VASP (PBE+U) gives the Hg impurity in Al12Ga22In2N36 a hole-capture barrier energy of 0.323 eV and a radiative electron-capture coefficient Cn of 0.279 10⁻¹³ cm³/s.